Simulation summary

YCuSn (P63mc) was studied in DFT-r2SCAN, where its Y-4d N(E_F) per eV per Y atom equals 0.22, its Cu-3d N(E_F) per eV per Cu atom equals 0.036, its Sn-5s N(E_F) per eV per Sn atom equals 0.002 and its Sn-5p N(E_F) per eV per Sn atom equals 0.068.